crystal; functional; remark; static dielectric constant
glassy tantalum aluminum bismuth oxide (Al/(Ta+Al+Bi) = 0.28, Bi/(Ta+Al+Bi) = 0.13); r²SCAN; a learned potential made the glass; 15.464
glassy yttrium hafnium oxide (Hf/(Y+Hf) = 0.48); r²SCAN; a learned potential made the glass; 19.128
glassy HfSiON (18.8 at.% Hf, 15.4 at.% Si, 60.5 at.% O and 5.3 at.% N); r²SCAN; a learned potential made the glass; 11.381
amorphous Hf83Si11Y6 oxide; r²SCAN; a learned potential made the glass; 17.150
glassy IGTO (Sn:Ga:In = 73:17:10); r²SCAN; a learned potential made the glass; 14.005
glassy S-Te-Ge (22 at.% Te and 19 at.% Ge, balance S); r²SCAN; a learned potential made the glass; 10.133
glassy S-As (45 at.% As, balance S); r²SCAN; a learned potential made the glass; 10.676
glassy hafnium aluminum silicon barium oxide (Al/(Hf+Al+Si+Ba) = 0.16, Si/(Hf+Al+Si+Ba) = 0.08, Ba/(Hf+Al+Si+Ba) = 0.06); r²SCAN; a learned potential made the glass; 15.881